Simulation summary

Ca2SiO3(CN2) [#189] was studied in PBE0, of the electrons alone, at long wavelengths, where its linear birefringence equals 0.211 and its RI equals 1.665.

Within r2SCAN+rVV10, C4H20MnN4Te2 [#15] is found to have a mean atoms-in-molecules (AIM) charge on N of -1.17 e, a mean atoms-in-molecules (AIM) charge on H of 0.17 e, a mean atoms-in-molecules (AIM) charge on Mn of 1.33 e, a mean atoms-in-molecules (AIM) charge on C of 0.31 e and a mean atoms-in-molecules (AIM) charge on Te of -0.60 e.

Within DFT (PBEsol), ordered Mg0.2Cd0.8Se0.4Te0.6 [#119] is found to have a formation energy per atom of -0.57 eV atom⁻¹.

Within r2SCAN+rVV10 and r2SCAN, BaSe3 [P-421m] is found to have an electron Fröhlich parameter α_e of 1.23, an electron-polaron binding energy E_b of 21 meV, an electron polaron effective mass of 0.57 mₑ, a Fröhlich polaron coupling constant for holes of 2.12, a polaronic binding energy of a hole of 36 meV and a hole polaron effective mass of 2.6 mₑ.

Within r2SCAN+rVV10, C16H10O4 [#14] is found to have an electron DOS effective mass of 15 mₑ, a conduction-band effective DOS at 300 K of 1.4e+21 cm⁻³, a splitting between the lowest and second-lowest conduction bands of 0.00 eV, a hole mass of 1.9 mₑ, a hole DOS mass m_dh of 1.8 mₑ and a valence band effective density of states N_v at 300 K of 6e+19 cm⁻³.

Fe replacing Si in ordered SiSe1.5S0.5 [#8] (in the growth that favours it most) was studied in r2SCAN+rVV10 with HSE06 band edges (remark: further charges may be stable), where its formation energy (charge +1, Fermi level at VBM) equals 1.06 eV, its formation energy (charge 0, Fermi level at VBM) equals 1.20 eV, its formation energy (charge -1, Fermi level at VBM) equals 2.26 eV and its formation energy (charge -2, Fermi level at VBM) equals 5.33 eV.

Within r2SCAN meta-GGA, Mg on Hf's site next to Mg on Hf's site in monoclinic HfO2 [P21/c] (remark: the host may rearrange around Mg_Hf–Mg_Hf(+1); a lower state of Mg_Hf–Mg_Hf(+1) may be missing; the host may rearrange around Mg_Hf–Mg_Hf(0)) is found to have a (+/0) CTL above the VBM of -0.53 eV.

Within r2SCAN meta-GGA, LiBa5GaN3F5 [#62] is found to have a distance to the convex hull of 0.0 meV per atom, an E_coh of 4.68 eV atom⁻¹ and a calculated density of 5.59 g/cm3. Experiment gives LiBa5GaN3F5 (orthorhombic) a density of 5.531 g/cm³ (single crystal, X-ray).

Within HSE06 + SOC, n-type carriers in Lu3BiO3 [#12] is found to have a thermopower S with 1e+18 carriers/cm³ at 300 K of -685 uV/K, a thermopower S with 1e+19 carriers/cm³ at 300 K of -488 uV/K, a thermopower S with 1e+20 carriers/cm³ at 300 K of -291 uV/K and a thermopower S with 1e+21 carriers/cm³ at 300 K of -97 uV/K.

Cs2NpV3F12 [R-3m] was studied in r2SCAN+U, where its abs(m_spin) on Np (SOC) equals 3.35 μ_B, its abs(m_spin) on V (SOC) equals 2.03 μ_B and its total spin moment M_spin with spin–orbit coupling (SOC) equals 11.88 μB per formula unit.

Mn5Si4O14 [#2] was studied in r2SCAN+U, where its distance to the convex hull equals 60 meV per atom and its calculated density equals 3.48 g/cm3.

TiMnRhGe [#216] was studied in r2SCAN meta-GGA, where its pressure derivative of the band gap equals 6.0 meV/GPa, its calculated band gap volume deformation potential equals -1.33 eV, its calculated dE_g^dir/d ln V equals -0.62 eV and its modulus of hydrostatic compression equals 223 GPa.

Within r2SCAN meta-GGA, SrSc2Pt9 [R-3m] is found to have a L* value of 84, a redness (a*) of 1, a CIELAB b* of 5 and a C* value in CIELAB color space of 5.

N-type carriers in ordered Ba1.5Sr0.5GeO4 [#164] was studied in r2SCAN + SOC, where its thermopower S with 1e+18 carriers/cm³ at 600 K equals -467 uV/K, its thermopower S with 1e+19 carriers/cm³ at 600 K equals -273 uV/K and its thermopower S with 1e+20 carriers/cm³ at 600 K equals -106 uV/K.

Within HSE06 + SOC, positive charge carriers (holes) in SrSnV2O8 [#15] is found to have a maximum PF/τ at 300 K of 12 ×10¹⁰ W/(m K² s), a maximum PF/τ at 600 K of 20 ×10¹⁰ W/(m K² s) and a maximum PF/τ at 900 K of 22 ×10¹⁰ W/(m K² s).

The (010) surface of CdZnTe2 [Cm] (ending in CdZnTe2 over CdZnTe2, from the bulk band edges) was studied in r2SCAN+rVV10, where its VBM depth below vacuum equals 5.34 eV.

Within r2SCAN meta-GGA, HoNi4P2 [#136] is found to have a centroid of the Ho-projected phonon DOS of 123 1/cm, a centroid of the Ni-projected phonon DOS of 187 1/cm and a centroid of the P-projected phonon DOS of 316 1/cm.

Within r2SCAN meta-GGA, Pd3Au4Zn4 [#71] is found to have a Pd 4d orbital occupancy per atom of 9.6, an occupied Pd 4d band centre relative to E_F of -2.97 eV, an Au 5d orbital occupancy per atom of 9.8, an occupied Au 5d band centre relative to E_F of -4.70 eV, a Zn 3d orbital occupancy per atom of 10 and an occupied Zn 3d band centre relative to E_F of -7.59 eV.

Within MACE-MPA-0 (machine-learned potential), CoB (cobalt monoboride) [#62] (+3% biaxial strain in the (010) plane) is found to have a total energy per atom referenced to zero strain of 12.80 meV per atom and a ⟨σ_∥⟩ (tension positive) of 8.194 GPa.

Within mBEEF, W substituting for Ta in Ta2NbGa2 [P4/mbm] (1 in 12) is found to have a DOS within ~0.4 eV of E_F of 0.352 states/eV per atom.

La4GeAs2S [#10] was studied in HSE06 hybrid DFT, where its calculated energy band gap equals 0.00 eV.

LaCuTa2O7Br [#123] was studied in r2SCAN+U, where its first-neighbor distance r(Ta–O) equals 1.78 Å, its first-neighbor distance r(Cu–O) equals 1.84 Å, its first-neighbor distance r(La–O) equals 2.66 Å and its first-neighbor distance r(Cu–Br) equals 2.75 Å.

Within r2SCAN meta-GGA, SnRuSbO6 [#102] is found to have a formation energy per atom of -1.51 eV atom⁻¹.

Within r2SCAN+U, potassium jarosite (KFe3(SO4)2(OH)6) is found to have an average on-site force constant of K of 47 N/m, an average on-site force constant of Fe of 271 N/m, an average on-site force constant of H of 265 N/m, an average on-site force constant of S of 1201 N/m and an average on-site force constant of O of 373 N/m.